Calculated properties

HSE06 gives arsenopyrite-type FeAsTe a volume of the conventional unit cell (Z = 4) of 210.9 Å³ and a volume per atom of 17.58 Å³.

optB88-vdW gives TaV₂ReS₈ in P2/m a unit cell volume (12 atoms) of 221.5 Å³.

r2SCAN gives Pd$_{2}$AuGaO$_{5}$ in Pmmm a unit cell volume (9 atoms) of 110.5 Å³.

HSE06 gives Ba$_{2}$NaO$_{3}$ in Immm a volume of the conventional unit cell (Z = 2) of 221.3 Å³.

r2SCAN+D3(BJ) predicts that Ge$_{2}$H$_{4}$O$_{2}$SSe in Pc has a unit cell volume of 286.6 Å³ and a number of atoms in the cell of 20.

r2SCAN gives BaAg$_{2}$Bi$_{2}$ in P4/nmm a unit cell volume of 294.3 Å³ and a number of atoms in the cell of 10.

PBEsol gives TaWC in Cm a unit cell volume of 231.9 Å³ and a number of formula units Z of 6.

r2SCAN+U gives Ba$_{2}$Fe$_{2}$O$_{5}$ in P2$_{1}$/m a cell volume V of 328.0 Å³ and a number of formula units Z of 2.

r2SCAN+rVV10 gives PtF4 in Cmce a cell volume (20 atoms) of 233.6 Å³ and a volume per atom of 11.68 Å³.

BEEF-vdW predicts that ZrSnO4 in I41/amd has a unit cell volume (Z = 4) of 327.0 Å³.

r2SCAN gives KCrOsO$_{6}$ in P312 a unit cell volume of 132.2 Å³ and a number of atoms in the cell of 9.

r2SCAN predicts that Ga$_{2}$S$_{2}$Se in Imm2 has a unit cell volume of 229.3 Å³ and a number of atoms in the cell of 10.

PBEsol predicts that Cd2SeS in Pmn21 has a volume of the unit cell of 211.7 Å³, a number of formula units Z of 2 and a volume per atom of 26.47 Å³.

PBEsol predicts that In$_{5}$Al$_{2}$As$_{5}$P$_{2}$ in R3m has a unit cell volume (hexagonal axes, 42 atoms) of 1083 Å³.

r2SCAN gives Mg$_{3}$InSc$_{4}$Ni$_{2}$ in Amm2 a unit cell volume of 396.5 Å³, a number of formula units Z of 2 and a volume per atom of 19.83 Å³.

PBE gives Sn$_{2}$SiGe$_{5}$ in P$\bar{4}$2m a conventional cell volume of 210.0 Å³ and a number of formula units Z of 1.

r2SCAN predicts that TiWC in P3m1 has a unit cell volume of 37.60 Å³ and a number of atoms in the cell of 3.

PET-OMat-S (machine-learned potential) gives GaAlNP in P3m1 a unit cell volume (4 atoms) of 61.75 Å³.

PET-OMat-S (machine-learned potential) gives CdHgTe$_{2}$ in P$\bar{4}$m2 a unit-cell volume (4 atoms) of 146.8 Å³.

r2SCAN+D3(BJ) gives V$_{2}$Se in P4/nmm a cell volume (Z = 2) of 92.97 Å³.

MACE-MPA-0 (machine-learned potential) predicts that stannite Ag$_{2}$ZnSnTe$_{4}$ has a unit-cell volume (16 atoms) of 531.5 Å³.

B3LYP gives SrMgF$_{4}$ in P2$_{1}$ a unit cell volume (Z = 12) of 985.7 Å³.

r2SCAN gives Al$_{2}$Sn$_{2}$O$_{7}$ in C2/c a unit cell volume (Z = 4) of 567.2 Å³.

r2SCAN predicts that MgHgZn$_{2}$Se$_{4}$ in P$\bar{4}$m2 has a cell volume of 201.6 Å³, a number of formula units Z of 1 and a volume per atom of 25.20 Å³.